First-principles data

* Sc2Ni4Pd2B [P4/mmm, #123]: r²SCAN resistivity times mean free path along worst axis 39.5 ×10⁻¹⁶ Ω m²